tetragonal Zn5Se4S (I-4, no. 82), temperature: 900, carriers: holes, doping: 19 by AMSET, without screening, in r2SCAN with spin-orbit coupling => hole mobility at 900 K (AMSET) 7 cm2/V·s, AMSET-predicted Seebeck coefficient α at nh = 10¹⁹ cm⁻³ and T = 900 K 488 μV/K, maximum p-type power factor at 900 K from AMSET 14.8 μW/(cm K²)